First-principles data

MnZnSe2 (R-3m, rhombohedral)
functional: PBEsol
remark: not the ground state
unit cell volume (hexagonal axes): 222.9 Å³
number of atoms in the cell: 12
volume per atom: 18.58 Å³

In2GaAlSb3As (P1, triclinic)
functional: rev-vdW-DF2
unit cell volume: 251.0 Å³
number of formula units Z: 1
volume per atom: 31.37 Å³

CsAu2P (Cmcm, orthorhombic)
functional: TPSS
unit cell volume: 521.8 Å³
number of formula units Z: 4

AgSn2As3 (Cc, monoclinic)
functional: PET-MAD-S 1.6 (machine-learned potential)
unit cell volume (Z = 4): 669.6 Å³

BaSnCuSe3 (P2_1/m, monoclinic)
functional: PET-OMat-S (machine-learned potential)
unit cell volume: 335.6 Å³
number of atoms in the cell: 12

YPtSi (Pnma, orthorhombic)
functional: r2SCAN
unit cell volume: 223.4 Å³
number of formula units Z: 4

MgRuGa (Cmcm, orthorhombic)
functional: MACE-MPA-0 (machine-learned potential)
unit cell volume: 194.3 Å³
number of atoms in the cell: 12
volume per atom: 16.20 Å³

Fe5Ni6Al (Immm)
functional: r2SCAN
unit cell volume (Z = 2): 271.3 Å³

LiTlUBr6 (P-31c, trigonal)
functional: r2SCAN+U
unit cell volume: 643.3 Å³
number of atoms in the cell: 18

LiMnGaF6 (P321, trigonal)
functional: PBE+U
unit cell volume: 321.6 Å³
number of atoms in the cell: 27

Cu2AlBC2 (P-6m2, hexagonal)
functional: MACE-MPA-0 (machine-learned potential)
unit cell volume (Z = 1): 62.78 Å³

lead monosulfide (Cmcm, orthorhombic)
functional: LDA
unit cell volume (Z = 4): 195.3 Å³

AsP3Se6 (Cm, monoclinic)
functional: r2SCAN+D3(BJ)
unit cell volume: 458.0 Å³
number of atoms in the cell: 20

Zr4RhGa (I422, tetragonal)
functional: PBEsol
unit cell volume (12 atoms): 231.6 Å³
volume per atom: 19.30 Å³

In3PAsSb (P3m1, trigonal)
functional: PBEsol
unit cell volume: 175.8 Å³
number of formula units Z: 1

ZrSSe (I2_12_12_1, orthorhombic)
functional: MACE-MPA-0 (machine-learned potential)
unit cell volume: 404.4 Å³
number of atoms in the cell: 12

Ta9P (P4/nmm, tetragonal)
functional: r2SCAN+rVV10
unit cell volume (Z = 2): 348.8 Å³
volume per atom: 17.44 Å³

Y2ScGaN4 (Pmmm, orthorhombic)
functional: HSE06
unit cell volume (8 atoms): 101.6 Å³

Sc3Ti13C8 (P-3m1, trigonal)
functional: r2SCAN
unit cell volume (24 atoms): 331.0 Å³

CoNiAl2 (P4/mmm, tetragonal)
functional: r2SCAN
remark: doubtful
unit cell volume: 46.41 Å³
number of formula units Z: 1

NiBe2 (I4/mmm, tetragonal)
functional: PBEsol
unit cell volume (Z = 2): 50.46 Å³
volume per atom: 8.410 Å³

BaCd2O3 (Imm2, orthorhombic)
functional: r2SCAN
unit cell volume: 192.5 Å³
number of atoms in the cell: 12
volume per atom: 16.04 Å³

CsRb2CeCl6 (R3, rhombohedral)
functional: PBE0
unit cell volume (hexagonal axes): 1215 Å³
number of formula units Z: 3

cubic monostrontium ruthenate (Pm-3m, cubic)
functional: PBEsol
remark: doubtful
unit cell volume: 59.71 Å³
number of atoms in the cell: 5
volume per atom: 11.94 Å³

Li2MgY3S6 (C2/m, monoclinic)
functional: r2SCAN-L
remark: doubtful: the cell isn't fully relaxed
unit cell volume: 468.7 Å³
number of formula units Z: 2

Sr3ZnHF7 (Amm2, orthorhombic)
functional: PBEsol
unit cell volume (Z = 2): 356.4 Å³

HfMnAg (I4mm, tetragonal)
functional: MACE-MPA-0 (machine-learned potential)
remark: doubtful: it relaxed to a cell whose proportions differ from the given one's by over 8%
unit cell volume: 106.0 Å³
number of formula units Z: 2

W2Co3Ru3 (Pm, monoclinic)
functional: r2SCAN
unit cell volume (Z = 1): 103.0 Å³

Li5AgCu4 (Cmmm, orthorhombic)
functional: r2SCAN
unit cell volume: 274.6 Å³
number of atoms in the cell: 20

In4As3P (P-43m, cubic)
functional: PBE+D3(BJ)
unit cell volume: 224.8 Å³
number of atoms in the cell: 8

Sc2TaSbN4 (P-6m2)
functional: PBE
unit cell volume: 95.74 Å³
number of formula units Z: 1

Ac4RhPtBr2 (P2/m)
functional: r2SCAN+rVV10
unit cell volume: 268.2 Å³
number of formula units Z: 1
volume per atom: 33.53 Å³